crystal, symmetry, experiment, functional, total spin magnetisation (μ₀M_spin) [T]
CoNi, "Pmma, orthorhombic", "CoNi (Fm-3m): saturation moment per atom = 1.2 μB (extrapolated to 0 K and infinite field, magnetic induction)", r2SCAN + spin-orbit coupling, 1.43
GaNi2Pt6, "C2/m, monoclinic", -, r2SCAN + spin-orbit coupling, 0.24
AlCrZr, "Imma, orthorhombic", -, r2SCAN + spin-orbit coupling, 0.22